First-principles data

rhombohedral Bi2 Rh3 S2 in No. 166 | r2SCAN | n(S 3p) per atom summed over filled states: 4.4 | mean energy of the filled sulfur 3p states measured from the Fermi level: -4.56 eV
monoclinic C6H10Cl4N2Pt in No. 14 | r2SCAN+rVV10 | n(N 2p) per atom summed over filled states: 3.7 | centre of gravity of the occupied N 2p states with respect to the top of the valence band: -4.94 eV | n(H 1s) per atom summed over filled states: 0.7 | centre of gravity of the occupied H 1s states with respect to the top of the valence band: -4.67 eV | n(Pt 5d) per atom summed over filled states: 7.9 | centre of gravity of the occupied Pt 5d states with respect to the top of the valence band: -3.83 eV
Mg2InAl in P4/mmm | r2SCAN | n(In 5s) per atom summed over filled states: 1.4 | mean energy of the filled indium 5s states measured from the Fermi level: -5.55 eV | n(In 5p) per atom summed over filled states: 2.8 | mean energy of the filled indium 5p states measured from the Fermi level: -3.14 eV | n(Al 3p) per atom summed over filled states: 2.8 | mean energy of the filled aluminum 3p states measured from the Fermi level: -3.00 eV
tetragonal Ca1 Sb1 Sc1 in No. 139 | r2SCAN+rVV10 | n(Sc 3d) per atom summed over filled states: 1.9 | mean energy of the filled scandium 3d states measured from the Fermi level: -1.51 eV | n(Sb 5s) per atom summed over filled states: 1.7 | mean energy of the filled antimony 5s states measured from the Fermi level: -9.99 eV | n(Sb 5p) per atom summed over filled states: 4.6 | mean energy of the filled antimony 5p states measured from the Fermi level: -3.15 eV
orthorhombic Ga4 Ir5 La2 in No. 69 | r2SCAN | n(La 5d) per atom summed over filled states: 2.0 | mean energy of the filled lanthanum 5d states measured from the Fermi level: -2.88 eV | n(La 4f) per atom summed over filled states: 0.2 | mean energy of the filled lanthanum 4f states measured from the Fermi level: -1.88 eV | n(Ir 5d) per atom summed over filled states: 8.1 | mean energy of the filled iridium 5d states measured from the Fermi level: -2.57 eV
olivine-type cobalt(III) phosphate | r2SCAN+U | n(Co 3d) per atom summed over filled states: 6.8 | centre of gravity of the occupied Co 3d states with respect to the top of the valence band: -4.64 eV | n(P 3p) per atom summed over filled states: 1.0 | centre of gravity of the occupied P 3p states with respect to the top of the valence band: -5.12 eV | n(O 2p) per atom summed over filled states: 5.0 | centre of gravity of the occupied O 2p states with respect to the top of the valence band: -2.96 eV
monoclinic C6H5BF2O2 in No. 14 | r2SCAN+rVV10 | n(O 2p) per atom summed over filled states: 4.9 | centre of gravity of the occupied O 2p states with respect to the top of the valence band: -4.43 eV | n(F 2p) per atom summed over filled states: 5.3 | centre of gravity of the occupied F 2p states with respect to the top of the valence band: -5.64 eV
KTP-type RTA | r2SCAN | n(As 4p) per atom summed over filled states: 1.2 | centre of gravity of the occupied As 4p states with respect to the top of the valence band: -4.50 eV | n(O 2p) per atom summed over filled states: 5.0 | centre of gravity of the occupied O 2p states with respect to the top of the valence band: -2.01 eV
triclinic Mg3 Mo2 O11 Se1 in No. 2 | r2SCAN | n(Mo 4d) per atom summed over filled states: 3.4 | centre of gravity of the occupied Mo 4d states with respect to the top of the valence band: -4.52 eV | n(Se 4p) per atom summed over filled states: 2.1 | centre of gravity of the occupied Se 4p states with respect to the top of the valence band: -4.46 eV | n(O 2p) per atom summed over filled states: 4.9 | centre of gravity of the occupied O 2p states with respect to the top of the valence band: -2.68 eV
monoclinic As1 Ir1 La4 Se2 in No. 10 | r2SCAN+rVV10 | n(As 4s) per atom summed over filled states: 1.5 | mean energy of the filled arsenic 4s states measured from the Fermi level: -10.47 eV | n(As 4p) per atom summed over filled states: 3.8 | mean energy of the filled arsenic 4p states measured from the Fermi level: -2.45 eV | n(Se 4p) per atom summed over filled states: 4.6 | mean energy of the filled selenium 4p states measured from the Fermi level: -3.92 eV
monoclinic Pd1 Se3 Si1 in No. 12 | r2SCAN+rVV10 | n(Pd 4d) per atom summed over filled states: 9.0 | centre of gravity of the occupied Pd 4d states with respect to the top of the valence band: -2.24 eV | n(Si 3p) per atom summed over filled states: 2.3 | n(Se 4p) per atom summed over filled states: 4.4 | centre of gravity of the occupied Se 4p states with respect to the top of the valence band: -2.88 eV
tetragonal In14 Mg1 Zn1 in No. 123 | r2SCAN | n(Zn 3d) per atom summed over filled states: 10 | mean energy of the filled zinc 3d states measured from the Fermi level: -7.49 eV | n(In 5s) per atom summed over filled states: 1.3 | mean energy of the filled indium 5s states measured from the Fermi level: -4.65 eV | n(In 5p) per atom summed over filled states: 1.8 | mean energy of the filled indium 5p states measured from the Fermi level: -3.64 eV
monoclinic Ag3 Ba5 Sr1 in No. 12 | r2SCAN | n(Ba 5p) per atom summed over filled states: 6.0 | mean energy of the filled barium 5p states measured from the Fermi level: -14.69 eV | n(Ag 4d) per atom summed over filled states: 9.9 | mean energy of the filled silver 4d states measured from the Fermi level: -5.03 eV
SrSnCl4 in I-4m2 | r2SCAN+rVV10 | n(Sn 5s) per atom summed over filled states: 1.9 | centre of gravity of the occupied Sn 5s states with respect to the top of the valence band: -5.24 eV | n(Sn 5p) per atom summed over filled states: 1.3 | n(Cl 3p) per atom summed over filled states: 5.6 | centre of gravity of the occupied Cl 3p states with respect to the top of the valence band: -3.18 eV
orthorhombic As1 Cr1 O5 Zn1 in No. 62 | r2SCAN+U | n(As 4p) per atom summed over filled states: 1.2 | centre of gravity of the occupied As 4p states with respect to the top of the valence band: -6.74 eV | n(O 2p) per atom summed over filled states: 5.1 | centre of gravity of the occupied O 2p states with respect to the top of the valence band: -4.14 eV
rhombohedral As6 Ba1 Pb8 in No. 148 | r2SCAN+rVV10 | n(Ba 5p) per atom summed over filled states: 5.9 | mean energy of the filled barium 5p states measured from the Fermi level: -13.65 eV | n(Pb 6s) per atom summed over filled states: 1.8 | mean energy of the filled lead 6s states measured from the Fermi level: -8.21 eV | n(Pb 6p) per atom summed over filled states: 2.0 | n(As 4s) per atom summed over filled states: 1.7
Ba2GaSn6 in Fm-3m | r2SCAN | n(Sn 5s) per atom summed over filled states: 1.6 | mean energy of the filled tin 5s states measured from the Fermi level: -6.94 eV | n(Sn 5p) per atom summed over filled states: 2.7 | mean energy of the filled tin 5p states measured from the Fermi level: -2.64 eV
C9H10N2S2 in P-1 | r2SCAN+rVV10 | n(C 2p) per atom summed over filled states: 2.8 | centre of gravity of the occupied C 2p states with respect to the top of the valence band: -5.13 eV | n(H 1s) per atom summed over filled states: 0.7 | centre of gravity of the occupied H 1s states with respect to the top of the valence band: -6.02 eV | n(N 2p) per atom summed over filled states: 3.2 | centre of gravity of the occupied N 2p states with respect to the top of the valence band: -5.49 eV
orthorhombic Eu3 O6 Ti1 in No. 36 | r2SCAN | n(Eu 5d) per atom summed over filled states: 1.1 | mean energy of the filled europium 5d states measured from the Fermi level: -4.09 eV | n(Eu 4f) per atom summed over filled states: 6.4 | mean energy of the filled europium 4f states measured from the Fermi level: -0.93 eV | n(Ti 3d) per atom summed over filled states: 2.1 | mean energy of the filled titanium 3d states measured from the Fermi level: -4.77 eV
hexagonal Al3 Hf2 Pt1 in No. 194 | r2SCAN | n(Hf 5d) per atom summed over filled states: 3.1 | mean energy of the filled hafnium 5d states measured from the Fermi level: -1.92 eV | n(Pt 5d) per atom summed over filled states: 8.9 | mean energy of the filled platinum 5d states measured from the Fermi level: -4.30 eV | n(Al 3p) per atom summed over filled states: 2.4 | mean energy of the filled aluminum 3p states measured from the Fermi level: -3.73 eV
tetragonal Cs1 F5 Pd1 Rb2 in No. 127 | r2SCAN | n(F 2p) per atom summed over filled states: 5.7 | centre of gravity of the occupied F 2p states with respect to the top of the valence band: -2.73 eV
orthorhombic Al1 Ga2 Y1 in No. 63 | r2SCAN | n(Y 4d) per atom summed over filled states: 2.2 | mean energy of the filled yttrium 4d states measured from the Fermi level: -2.51 eV | n(Ga 4s) per atom summed over filled states: 1.0 | mean energy of the filled gallium 4s states measured from the Fermi level: -6.92 eV | n(Ga 4p) per atom summed over filled states: 2.2 | mean energy of the filled gallium 4p states measured from the Fermi level: -3.54 eV
cubic Co1 Pt1 Ti1 Zn1 in No. 216 | r2SCAN | n(Ti 3d) per atom summed over filled states: 3.0 | mean energy of the filled titanium 3d states measured from the Fermi level: -2.49 eV | n(Co 3d) per atom summed over filled states: 7.9 | mean energy of the filled cobalt 3d states measured from the Fermi level: -2.21 eV | n(Pt 5d) per atom summed over filled states: 9.0 | mean energy of the filled platinum 5d states measured from the Fermi level: -4.23 eV
rhombohedral Bi1 P1 Sc2 in No. 166 | r2SCAN | n(P 3p) per atom summed over filled states: 4.1 | mean energy of the filled phosphorus 3p states measured from the Fermi level: -3.20 eV